Simulation summary

Q: What does r2SCAN+rVV10 give for KTlZnCl₆ (potassium thallium zinc chloride) (P312)?
A: The E_above_hull is 14 meV atom⁻¹, the cohesive energy (E_coh) is 2.84 eV/atom, the density ρ is 3.48 g/cc and the spin-orbit-corrected formation energy per atom is -1.400 eV/atom.

Task: estimate the r2SCAN result for NpS2 (Fm-3m).
Answer: E_above_hull 21 meV atom⁻¹, cohesive energy (E_coh) 5.29 eV/atom, density ρ 7.31 g/cc and spin-orbit-corrected formation energy per atom -1.847 eV/atom